DFT results

* strontium vanadium oxide (SrV3O7) (Pmmn, orthorhombic): harmonic phonons (r²SCAN+U, with PBEsol+U's Born charges) lowest optical phonon at Γ (negative if imaginary) by r2SCAN+U 77 cm⁻¹, highest phonon at Γ without the LO shift by r2SCAN+U 1018 cm⁻¹, lowest phonon among the waves that double the cell (negative if imaginary) by r2SCAN+U -24 cm⁻¹, most imaginary phonon (negative, or 0 if there is none) by r2SCAN+U -24 cm⁻¹, top of the phonon spectrum by r2SCAN+U 1058 cm⁻¹